Calculated properties

LaYGa4 [P6/mmm, no. 191]; r2SCAN; energy above the convex hull 3 meV per atom; E_coh 4.03 eV/atom; electronic DOS g(EF) 0.41 per eV per atom; bare Sommerfeld coefficient 5.76 mJ/(mol K²); density ρ 6.28 g/cm³